C6H15N3O7 (space group C2/c) by r2SCAN+rVV10 shifted to the HSE06 gap → refractive index at 589 nm (at 23° from a) 1.50, refractive index at 589 nm (at 46° from c) 1.63, refractive index at 589 nm (along b) 1.66